| Crystal | Space group | Functional | Result |
|---|---|---|---|
| Mg2SrO3 | Cmc2_1 | DFT-r2SCAN | volume of the conventional unit cell (Z = 4) 342.7 Å³; volume per atom 14.28 Å³ |
| NbTl3O4 | P6_3 | DFT-r2SCAN | volume of the conventional unit cell 392.0 Å³; number of formula units Z 2 |
| CdSn2P2 | I41/amd | DFT-r2SCAN | volume of the conventional unit cell 552.8 Å³; number of atoms in the cell 20; volume per atom 27.64 Å³ |
| Cs2Te5 | C2/m | DFT-PBEsol | volume of the conventional unit cell (Z = 2) 560.6 Å³; volume per atom 40.04 Å³ |
| CdGe2Br6 | C2/m | SCAN+rVV10 | volume of the conventional unit cell (Z = 2) 524.4 Å³; volume per atom 29.13 Å³ |
| CmZnAsO | P4/nmm | DFT-r2SCAN | volume of the conventional unit cell 143.2 Å³; number of atoms in the cell 8 |
| FeB-type HfSi | Pnma | DFT-r2SCAN | volume of the conventional unit cell (Z = 4) 135.1 Å³; volume per atom 16.88 Å³ |
| ordered HgSe0.5S0.5 | P-4m2 | DFT-r2SCAN | volume of the conventional unit cell (4 atoms) 111.6 Å³ |